DFT results

According to MACE-MPA-0 (machine-learned potential), Ge7C (P-43m) has a volume of the unit cell of 159.3 Å³ and a number of formula units Z of 1.
According to AM05, pseudobrookite MgTi2O5 has a unit cell volume (32 atoms) of 362.9 Å³.
According to r2SCANh, orthorhombic Ca2Sn has a cell volume of 382.8 Å³ and a number of atoms in the cell of 12.
According to rMS-RPBEl, Ba3Al2MoO9 (P-3m1) has a volume of the unit cell (Z = 1) of 189.7 Å³.
According to PET-OMAD-S (machine-learned potential), Ta2NbMo3 (R-3m) has a unit-cell volume (hexagonal axes) of 305.1 Å³ and a number of atoms in the cell of 18.
At the r2SCAN+U+rVV10 level, AuVCl6 (P-1) shows a unit cell volume (Z = 2) of 403.0 Å³ and a volume per atom of 25.19 Å³.
According to vdW-DF-cx, Cl (Cmce) has a volume of the unit cell (8 atoms) of 197.6 Å³.
According to r2SCAN+rVV10, CsMgAs (P4/nmm) has a conventional cell volume (Z = 2) of 181.3 Å³ and a volume per atom of 30.21 Å³.